Calculated properties

* C17H20O2 in No. 2: r2SCAN+rVV10 volume 8.1 Å³/atom
* CuAt in No. 216: HSE06+D3 net moment 0.00 μB/atom
* stannite AZTS: HSE06 calculated least direct gap 1.34 eV
* Mg2BaLi2Ge2 in No. 166: r2SCAN permittivity at 633 nm (ε1) 14, permittivity at 633 nm (ε2) 16
* dilead trioxide in No. 31: r2SCAN density 10.5 g/cm³; vs measured: Pb2O3 (P21/c): density = 10.05 g/cm³ (298 K)
* CaMnCoSi2 in I-4m2: r2SCAN energy of formation -0.48 eV/atom
* CaNi2GeAs in I4mm: r2SCAN unscreened plasma energy of free electrons 4.66 eV, least unscreened plasma energy over polarisations 4.45 eV, lowest plasmon 16.45 eV, sunlight absorbed by an opaque piece 47 %, daylight through a 10 nm film 40 %, width of hyperbolic range 0.00 eV
* SnRbCsSe2S in No. 12: r2SCAN+rVV10 distance to the next valence band 0.01 eV
* ZnO in P3m1, at 300 K: r2SCAN lattice thermal conductivity 40 W/(m K), isotopically pure lattice thermal conductivity 44 W/(m K), lattice thermal conductivity in 100 nm grains 19 W/(m K), lattice thermal diffusivity 14 mm²/s, isochoric heat capacity 2.81 MJ/(m³ K), heat capacity weighted anharmonic linewidth percent of frequency 0.74; vs measured: ZnO (P63mc): thermal conductivity = 60 W/(m K) (ceramic, 298 K, 0.5% porosity)
* cubic diamond (carbon), sulfur–carbon complex (S_{C}–C_{i}): HSE06 (remark: the host may rearrange around S_C–C_i(0)) binding energy (positive if they attract) (S_C(0) + C_i(0) → S_C–C_i(0)) 5.85 eV
* MgCa2N in No. 166: r2SCAN interband ε2 (0.5 eV) 2.6, interband ε2 (0.75 eV) 0.85, interband ε2 (1 eV) 1.1, interband ε2 (1.25 eV) 1.1, interband ε2 (1.5 eV) 1.9, interband ε2 (2 eV) 8.4
* Ga2Rh3Mn in No. 164, spins parallel: r2SCAN net moment 0.77 μB/atom